According to r²SCAN+rVV10, Br3ClZr2 (Cm, no. 8) has a ρ of 5.06 g/cm^3, a decomposition energy ΔE_d (compound minus competing phases) of 30 meV per atom and a cohesion energy of 4.57 eV/atom.

At the r²SCAN+rVV10 level, SrSiH2 (P21/m) shows a ρ of 3.16 g/cm^3, a decomposition energy ΔE_d (compound minus competing phases) of 57 meV per atom, a cohesion energy of 3.32 eV/atom and an electronic DOS g(E_F) of 0.04 per eV per atom.